tetragonal NbMoPt₁₄ (P4/mmm, #123), neutral missing Pt atom (site 5 of 5), relative to the pure elements, supercell of 32 atoms
functional: PBEsol
E_f: 1.58 eV

rhombohedral AgRu₃O₁₂ (R3c, #161)
functional: r2SCAN
energy above the convex hull: 78 meV atom⁻¹
cohesive energy Ec: 4.13 eV atom⁻¹
mass density: 2.95 g/cc

hexagonal YPtAs (P6₃/mmc, #194)
functional: r2SCAN
EPC constant λ: 0.32
share of the total EPC constant due to the three lowest-frequency phonon branches: 27 %
critical temperature for superconductivity: 0.00 K
superconducting Tc from anisotropic theory: 0.00 K
Sommerfeld constant γ including the electron-phonon factor (1 + λ): 2.2 mJ/(K² mol of formula units)
sum of the spin-up and spin-down DOS at the Fermi energy: 0.24 per eV per atom

InSn7 (I-42m)
functional: HSE06
bulk elastic modulus: 53 GPa